Computed values

According to PET-OMat-S (machine-learned potential), Zn₂MgGe₃ [Cmmm, no. 65] (remark: doubtful: it relaxed to a cell whose proportions differ from the given one's by over 8%; without LO-TO splitting) has a highest Γ-point phonon frequency of 204 cm-1. At the r2SCAN level, CsNH2SO3 [P21/c] (remark: without LO-TO splitting) shows a highest Γ-point phonon frequency of 3431 cm-1.